Calculated properties

Within r²SCAN, cubic MgZnIn2F6 (space group Fm-3m) is found to have a 3d orbital population per Zn atom (occupied states) of 10, a zinc 3d band centre (filled states only, valence band top at zero) of -5.39 eV, a 5s orbital population per In atom (occupied states) of 1.8, an indium 5s band centre (filled states only, valence band top at zero) of -1.46 eV, a 5p orbital population per In atom (occupied states) of 0.5 and an indium 5p band centre (filled states only, valence band top at zero) of -4.79 eV.
Within r²SCAN, hexagonal NaLaGa4 (space group P-6m2) is found to have an opaque-surface solar absorptance α_sol of 39 %, a T_lum (film thickness 10 nm) of 13 %, a hyperbolic bandwidth of 0.00 eV and an average interband dielectric loss factor ε″ over the 800–2500 nm band of 25.